{"compound": "hcp Cd", "space_group": "P6₃/mmc, hexagonal", "system": "neutral V_{Cd} center, 36-atom cell", "method": "r²SCAN", "average outward displacement of the defect's nearest neighbors [Å]": -0.111, "largest displacement magnitude among host-lattice atoms [Å]": 0.192}
{"compound": "MgHfCuZn", "space_group": "F-43m", "system": "neutral Zn-on-Mg antisite, 32-atom cell", "method": "r²SCAN", "average outward displacement of the defect's nearest neighbors [Å]": -0.034, "largest displacement magnitude among host-lattice atoms [Å]": 0.035}
{"compound": "AgSn4", "space_group": "C2/m", "system": "neutral Ag vacancy, 30-atom cell", "method": "r²SCAN", "average outward displacement of the defect's nearest neighbors [Å]": -0.205, "largest displacement magnitude among host-lattice atoms [Å]": 0.480}
{"compound": "Sr2MgIr3Sb4", "space_group": "P-4m2", "system": "neutral Sr vacancy, 30-atom cell", "method": "r²SCAN", "average outward displacement of the defect's nearest neighbors [Å]": -0.030, "largest displacement magnitude among host-lattice atoms [Å]": 0.206}
{"compound": "Zr₆AuSn₂", "space_group": "P31m, trigonal", "system": "neutral Sn_{Zr} center (4-fold site), 27-atom cell", "method": "r²SCAN", "average outward displacement of the defect's nearest neighbors [Å]": 0.070, "largest displacement magnitude among host-lattice atoms [Å]": 0.112}
{"compound": "Mg2MnPd3", "space_group": "P-3m1", "system": "neutral Mg-on-Mn antisite, 36-atom cell", "method": "PBEsol", "remark": "not the ground state", "average outward displacement of the defect's nearest neighbors [Å]": 0.029, "largest displacement magnitude among host-lattice atoms [Å]": 0.039}
{"compound": "Ca₂GaAl₂", "space_group": "C2/m, monoclinic", "system": "neutral V_{Al} center (4-fold site), 30-atom cell", "method": "r²SCAN", "average outward displacement of the defect's nearest neighbors [Å]": 0.149, "largest displacement magnitude among host-lattice atoms [Å]": 0.272}
{"compound": "Fe₄PdNi₅", "space_group": "Pmmm, orthorhombic", "system": "neutral V_{Fe} center (next to 3 Fe, 8 Ni and 1 Pd), 40-atom cell", "method": "r²SCAN", "average outward displacement of the defect's nearest neighbors [Å]": -0.043, "largest displacement magnitude among host-lattice atoms [Å]": 0.237}
{"compound": "CsCu₄S₃", "space_group": "P4/mmm, tetragonal", "system": "neutral V_{Cs} center, 32-atom cell", "method": "r²SCAN", "average outward displacement of the defect's nearest neighbors [Å]": -0.003, "largest displacement magnitude among host-lattice atoms [Å]": 0.042}
{"compound": "V₄C₂PS", "space_group": "P6̄m2, hexagonal", "system": "neutral Vac_{S} center, 32-atom cell", "method": "r²SCAN", "average outward displacement of the defect's nearest neighbors [Å]": 0.034, "largest displacement magnitude among host-lattice atoms [Å]": 0.065}
{"compound": "ordered Ga₀.₃₇₅Al₀.₆₂₅As", "space_group": "Pm, monoclinic", "system": "neutral V_{As} center (site 8 of 8), 32-atom cell", "method": "r²SCAN", "average outward displacement of the defect's nearest neighbors [Å]": -0.220, "largest displacement magnitude among host-lattice atoms [Å]": 0.243}
{"compound": "Ba2Mg6Ga3", "space_group": "P31m", "system": "neutral Ga vacancy, 33-atom cell", "method": "PBEsol", "average outward displacement of the defect's nearest neighbors [Å]": 0.086, "largest displacement magnitude among host-lattice atoms [Å]": 0.377}
{"compound": "Na₅HCl₄", "space_group": "I4/mmm, tetragonal", "system": "neutral V_{Na} center (next to 2 Cl and 4 H), 30-atom cell", "method": "r²SCAN", "average outward displacement of the defect's nearest neighbors [Å]": 0.063, "largest displacement magnitude among host-lattice atoms [Å]": 0.308}
{"compound": "In₄Ga₃As₂Sb₅", "space_group": "P1, triclinic", "system": "neutral In_{As} center (next to 4 Ga and 2 In), 28-atom cell", "method": "PBEsol", "average outward displacement of the defect's nearest neighbors [Å]": 0.254, "largest displacement magnitude among host-lattice atoms [Å]": 0.319}
{"compound": "TaW₃SSe₇", "space_group": "P3m1, trigonal", "system": "neutral V_{Se} center (site 6 of 7), 36-atom cell", "method": "r2SCAN+rVV10", "average outward displacement of the defect's nearest neighbors [Å]": -0.072, "largest displacement magnitude among host-lattice atoms [Å]": 0.079}
{"compound": "Sr₂PtZn₃Ga₄", "space_group": "P4̄m2, tetragonal", "system": "neutral V_{Ga} center (site 1 of 3), 30-atom cell", "method": "r²SCAN", "average outward displacement of the defect's nearest neighbors [Å]": -0.042, "largest displacement magnitude among host-lattice atoms [Å]": 0.250}
{"compound": "In5Ga2P3As4", "space_group": "Cm", "system": "neutral In vacancy (site 2 of 5), 42-atom cell", "method": "r²SCAN", "average outward displacement of the defect's nearest neighbors [Å]": -0.324, "largest displacement magnitude among host-lattice atoms [Å]": 0.381}
{"compound": "Ga₂AlBAs₄", "space_group": "R3m, rhombohedral", "system": "neutral V_{Al} center, 72-atom cell", "method": "r²SCAN", "average outward displacement of the defect's nearest neighbors [Å]": -0.273, "largest displacement magnitude among host-lattice atoms [Å]": 0.283}